DFT results

crystal & space group & method & result \\
\hline
Ga$_2$SbS$_4$ & No. 126 & hybrid DFT (HSE06) & calculated minimum vertical gap between the valence and conduction bands 3.16 eV; calculated energy gap including spin-orbit interaction 2.80 eV; calculated minimum direct band gap with spin-orbit coupling 3.05 eV \\
SrNiIrO$_6$ & No. 149 & r2SCAN+U & E above hull 54 meV per atom; density ρ 6.13 g/cm3; formation energy with SOC -1.409 eV per atom \\
Lu$_{15}$YO$_{24}$ & No. 5 & DFT (r2SCAN) & maximum thickness-shear-mode (TSM) coupling coefficient k² 0.0 %; maximum e$_{31}$,f 0.02 C/m²; energy-harvesting figure of merit FOM_max 0 GPa \\
Fm$\bar{3}$m LiCl(100) with a Pnma GdAlO$_3$(001) overlayer & - & r2SCAN+rVV10 & work of separation 0.77 J/m^2; shortest interatomic distance across the interface 1.91 angstrom; interfacial dipole energy 0.09 eV \\